Computed values

[r2SCAN] ZnHg3S4 in P-43m, cubic: electron-phonon coupling strength calculated with r2SCAN at a hole concentration of 0.05 per atom = 0.16, logarithmic average frequency of the Eliashberg function α²F(ω) from r2SCAN with 0.05 doped holes per atom = 6.9 meV, r2SCAN superconducting transition temperature from anisotropic theory with 0.05 holes per atom = 0.0 K, superconducting Tc at 0.05 holes/atom (r2SCAN) = 0.0 K